Within RS-DDH, thoreaulite (Ta2SnO6) (at 20 GPa) is found to have a calculated bandgap of 2.35 eV.
Within r2SCAN+SOC, the (010) surface of ScPdAg in Cmcm, orthorhombic (13.7 Å thick layer) is found to have a calculated bandgap of 0.00 eV.